Within r2SCAN+U shifted to the HSE06 gap, Ba2ScUO6 (Fm-3m) is found to have an energy at which direct absorption first reaches 10 per micrometre of 5.53 eV, an α at 589 nm (direct transitions only) of 0.00 per μm and an ideal solar cell efficiency η (thickness L = 0.5 μm, direct absorption) of 0.0 %.

Ti2CuZn3 (Pmm2) was studied in r2SCAN meta-GGA, where its average net Bader charge per Ti atom equals 1.24 e, its average net Bader charge per Cu atom equals -0.75 e and its average net Bader charge per Zn atom equals -0.58 e.

Within GGA-PBEsol, Au4Sn2Se3STe2 (P1) is found to have a lowest zone-centre optic mode frequency (negative when imaginary) of 28.36 1/cm.

Within r2SCAN meta-GGA, AgAuBi (P4/nmm) (remark: metallic, and in good metals electrons carry most of the heat) is found to have a Pugh's ratio B/G of 4.90, a longitudinal sound velocity vL of 2.94 km s⁻¹, a sound velocity vT (shear mode) of 1.18 km s⁻¹, a Debye velocity of 1.33 km s⁻¹, a Debye temperature θD of 142 K and a κ_min of 0.37 W/m-K.

HfTiMnRh (F-43m) was studied in r2SCAN meta-GGA, where its occupation n_4d per Rh atom equals 8.2 and its EF-referenced center of mass of the occupied Rh 4d partial DOS equals -3.90 eV.

Within r2SCAN meta-GGA, Sr3Mg7Zn2 (R-3m) is found to have an interband contribution to ε2 at 0.5 eV of 130, an interband contribution to ε2 at 0.75 eV of 56, an interband contribution to ε2 at 1 eV of 39, an interband contribution to ε2 at 1.25 eV of 19, an interband contribution to ε2 at 1.5 eV of 12 and an interband contribution to ε2 at 2 eV of 9.2.

Bi3ScS6 (R-3) was studied in r2SCAN with spin–orbit coupling (remark: The undoped crystal's own electrons and holes change the coefficient by 10 μV/K or more up to 10¹⁸ per cm³ at 900 K, and the second set's often at heavier doping and lower temperature too. Those values hang on the gap, and on giving electrons and holes the same relaxation time. r2SCAN usually makes a gap too narrow. HSE06 gives these bands a gap of 1.78 eV), where its intrinsic Seebeck coefficient at 900 K equals 81 μV K⁻¹.

Within MS2, Sc3MoSn2N2 (P3m1) is found to have a formation energy from the elements of -1.1 eV atom⁻¹.